Simulation summary

We ran r2SCAN with HSE06 band edges on a silicon antisite on the germanium site (Si_Ge) in tetragonal ordered ZnGe0.5Si0.5P2 (I-4) (at the chemical potential limit most favorable to the defect) and found that its ΔE_f(q = 0) with the Fermi energy at the VBM is 0.00 eV.
When monoclinic La5Ag2Au5 (C2/m) is calculated with r²SCAN, the L* value is 81, the CIELAB a* (+ red, − green) is 0.00, the CIELAB b* is 12 and the chroma (C*_ab) is 12.
When CsTl2HgBr6 (Cm) is calculated with r2SCAN+rVV10, the principal component of the electric field gradient at the cesium site is 3.24 ×10²¹ V/m², the quadrupole asymmetry parameter for cesium is 0.72, the Cs quadrupolar coupling constant C_Q (absolute value) is 0.269 MHz, the max. NQR freq. (Cs) is 0.054 MHz, the principal component of the electric field gradient at the thallium site is -19.6 ×10²¹ V/m² and the quadrupole asymmetry parameter for thallium is 0.41.
We ran r2SCAN shifted to the HSE06 gap+SOC on KTlBr2 (P4/mmm) and found that its computed absorption edge offset above E_g is 0.05 eV, its lowest photon energy with direct absorption coefficient α_dir ≥ 10 μm⁻¹ is 3.58 eV, its α_direct at λ = 589 nm is 0.00 per μm and its ideal PCE at 0.5 μm absorber thickness (direct transitions only) is 8.4 %.
When rhombohedral DyZnPO (R-3m) is calculated with r²SCAN, the occupation n_5d per Dy atom is 1.5, the centre of gravity of the occupied Dy 5d states with respect to the top of the valence band is -4.69 eV, the occupation n_3d per Zn atom is 10, the centre of gravity of the occupied Zn 3d states with respect to the top of the valence band is -7.50 eV, the occupation n_3p per P atom is 4.6 and the centre of gravity of the occupied P 3p states with respect to the top of the valence band is -3.05 eV.
We ran r2SCAN+rVV10 on C5H6BrNO4S (P21/c) and found that its occupation n_2p per C atom is 2.9, its centre of gravity of the occupied C 2p states with respect to the top of the valence band is -4.62 eV, its occupation n_1s per H atom is 0.7, its centre of gravity of the occupied H 1s states with respect to the top of the valence band is -5.17 eV, its occupation n_2p per O atom is 4.6 and its centre of gravity of the occupied O 2p states with respect to the top of the valence band is -3.11 eV.
When orthorhombic Zr3Pd2Zn9 (Immm) is calculated with r²SCAN, the absorptive part of the interband relative permittivity at 0.5 eV is 82, the absorptive part of the interband relative permittivity at 0.75 eV is 62, the absorptive part of the interband relative permittivity at 1 eV is 51, the absorptive part of the interband relative permittivity at 1.25 eV is 39, the absorptive part of the interband relative permittivity at 1.5 eV is 26 and the absorptive part of the interband relative permittivity at 2 eV is 17.
We ran r2SCAN+rVV10 on triclinic C22H26Br2N2O2 (P-1) and found that its elastic stiffness constant C44 is 8.7 GPa, its elastic stiffness constant C55 is 4.4 GPa, its elastic stiffness constant C66 is 8.7 GPa, its elastic stiffness constant C14 is 0.7 GPa, its elastic stiffness constant C15 is -0.7 GPa and its elastic stiffness constant C16 is -5.3 GPa.
When orthorhombic CoNi5 (Cmmm) is calculated with r²SCAN (remark: metallic, and in good metals electrons carry most of the heat), the PBEsol Wiedemann-Franz electronic thermal conductivity κ_el at 300 K is 390 W/(m·K), the ratio of bulk modulus to shear modulus is 2.12, the longitudinal wave speed c_L is 6.20 km/s, the transverse wave speed c_T is 3.34 km/s, the average elastic wave velocity v_m is 3.73 km/s, the Debye characteristic temperature is 506 K and the amorphous limit of the lattice thermal conductivity is 1.5 W/(m·K).
We ran r²SCAN on tetragonal Pd6GaSn (P4/mmm) and found that its principal component of the electric field gradient at the gallium site is 0.00 ×10²¹ V/m², its principal component of the electric field gradient at the tin site is 0.55 ×10²¹ V/m² and its quadrupole asymmetry parameter for tin is 0.00.
When monoclinic HgPuBr6 (C2/m) is calculated with r2SCAN+rVV10 shifted to the HSE06 gap, the computed absorption edge offset above E_g is 0.27 eV, the lowest photon energy with direct absorption coefficient α_dir ≥ 10 μm⁻¹ is 2.23 eV, the α_direct at λ = 589 nm is 6.8 per μm and the ideal PCE at 0.5 μm absorber thickness (direct transitions only) is 23.7 %.
When Ga on Hf's site next to Mg on Hf's site in HfZrO4 (Pc) (an ordered alloy) is calculated with HSE, the net magnetic moment of the defect with charge -3 is 0 μ_B.
We ran r2SCAN+rVV10 on Al0.85Sc0.15O0.6N0.6 glass (remark: a learned potential made the glass) and found that its material density is 3.12 g/cm^3.
We ran r²SCAN on orthorhombic NaScSnO4 (Pmc21) and found that its incompressibility is 128 GPa.
We ran r2SCAN+rVV10 on a phosphorus dopant on a selenium site (P_Se) (site 2 of 2) in trigonal V2CrS4Se2 (P3m1) (1 of 8 replaced) (remark: doubtful: the cells may be in different spin or electronic states, so their differences needn't come from the stated change) and found that its ΔE_sub is 0.61 eV.
We ran r²SCAN on monoclinic YbSnCl4 (P2/m) (remark: without spin-orbit coupling) and found that its computed band-gap energy is 0.21 eV.